rhombohedral YWN3 in No. 161 / r2SCAN / heat of formation: -1.18 eV atom⁻¹
monoclinic Na2ZnPt2O6 in No. 12, temperature: 300 K / r2SCAN / median phonon group velocity (heat-carrying modes, κ_max direction): 2.7 km s⁻¹ / median lifetime of the phonons responsible for heat conduction along the easiest heat-flow direction: 8.3 ps
cubic strontium titanate in No. 221, hafnium substitutional on strontium / DD-RSH-CAM (remark: further charges may be stable; The perfect crystal gains by a distortion that a defect or a carrier set off in another calculation, so it is probably unstable at 0 K, and these numbers are for the undistorted form) / double donor level (1+/2+) above E_v: 3.70 eV
L12 Pd3Sn in No. 221, +3.6% biaxial strain parallel to (001), zero out-of-plane strain / vdW-DF2 / lowest q = 0 optical phonon frequency ν_opt (minus sign if imaginary): 46.19 cm-1